formula	symmetry	case	theory	remark	result
Ba4IrO6	R-3c	-	r2SCAN meta-GGA	-	bulk modulus B_0 88 GPa
KCoHfSe3	P21/m	-	r2SCAN meta-GGA	-	net magnetization 0.0 Bohr magnetons per atom
tetragonal Ho2Ge2O7	-	-	r2SCAN meta-GGA	4f moments left out	net magnetization 0.0 Bohr magnetons per atom
LaCoC2	Amm2	-	r2SCAN+rVV10	-	electronic density of states near the Fermi level (within about 0.4 eV) 0.396 states/eV per atom
tetragonal YMg6Zn2	P4/mmm	-	r2SCAN meta-GGA	-	mean Bader effective charge Q_B of Y 1.60 e; mean Bader effective charge Q_B of Mg 0.56 e; mean Bader effective charge Q_B of Zn -2.49 e
ilmenite-type CuVO3	R-3	substitutional Dy on the Cu site	r2SCAN with HSE06 band edges	further charges may be stable; 4f levels left out	(+2/+1) CTL above the VBM 1.37 eV; (+2/+1) CTL below the CBM 0.09 eV; (+1/0) CTL above the VBM 1.43 eV; (+1/0) CTL below the CBM 0.02 eV
monoclinic ordered Mg0.75Zn0.25Cu2	Cm	substitutional Li on the Cu site (site 3 of 4), 1 in 24	r2SCAN+SOC	-	electronic density of states near the Fermi level (within about 0.4 eV) 0.360 states/eV per atom
rhombohedral In6IrO12	R-3	-	r2SCAN meta-GGA	-	formation energy relative to the convex hull 22 meV per atom; cohesive energy (E_coh) 4.52 eV atom⁻¹; mass density 7.66 g/cc; ΔH_f (incl. SOC) -1.593 eV atom⁻¹